Computed values

Crystal	Symmetry	Theory	Result
Co4Fe11Hf8Zn	Pmm2	r2SCAN	maximum magnetic moment on an individual atom 2.63 μ_B; saturation magnetisation μ_0M_s 0.84 T; Fermi-level spin polarization magnitude 8 %; energy of the lowest non-ferromagnetic order relative to the ferromagnetic state 34 meV per magnetic atom
LiPd2Si	Fm-3m	r2SCAN	incompressibility 152 GPa
ZnHgS2	P-4m2	PBE	ΔH_mix relative to ZnS (F-43m) and HgS (F-43m) 20.45 meV per atom
calcium selenogallate (CaGa2Se4)	I-4	r2SCAN+D3	calculated bandgap 2.8 eV